First-principles data

We ran PBE on AlB2-type tantalum diboride (P6/mmm) and found that its volume of the conventional unit cell is 27.69 Å³ and its number of formula units Z is 1. When KLiAgSbS4 (P31) is calculated with r²SCAN+rVV10, the volume of the conventional unit cell is 598.6 Å³ and the number of atoms in the cell is 24. When YNi2B2C (yttrium nickel borocarbide) (I4/mmm) is calculated with PBEsol, the volume of the conventional unit cell (12 atoms) is 126.6 Å³ and the volume per atom is 10.55 Å³. We ran r2SCAN on BaZrTi2O7 (C2) and found that its volume of the conventional unit cell (Z = 2) is 337.5 Å³ and its volume per atom is 15.34 Å³. When La2PbSb (lanthanum lead antimonide) (Cmcm) is calculated with r²SCAN+rVV10, the volume of the conventional unit cell (16 atoms) is 545.9 Å³. We ran r²SCAN+D3(BJ) on NbSn2PtSe8 (niobium tin platinum selenide) (P2/m) and found that its volume of the conventional unit cell is 296.8 Å³ and its number of formula units Z is 1. We ran PBEsol on Ba2LiAg3InGe3 (P-4m2) and found that its volume of the conventional unit cell (Z = 1) is 230.4 Å³ and its volume per atom is 23.04 Å³. When Mn2Pt9Sn intermetallic (P4/mmm) is calculated with r2SCAN, the volume of the conventional unit cell is 185.0 Å³, the number of formula units Z is 1 and the volume per atom is 15.42 Å³.